Simulation summary

orthorhombic Mg<sub>8</sub>Cu<sub>2</sub>Zn (Immm); r2SCAN meta-GGA; interband ε2 (0.5 eV): 156; interband ε2 (0.75 eV): 59; interband ε2 (1 eV): 25; interband ε2 (1.25 eV): 20; interband ε2 (1.5 eV): 45; interband ε2 (2 eV): 24
monoclinic SrLaCuGaO<sub>5</sub> (Cm); r2SCAN meta-GGA; elastic constant (C44): 53.0 GPa; elastic constant (C55): 56.9 GPa; elastic constant (C66): 53.1 GPa; elastic constant (C15): -7.6 GPa; elastic constant (C25): 7.1 GPa; elastic constant (C35): -3.8 GPa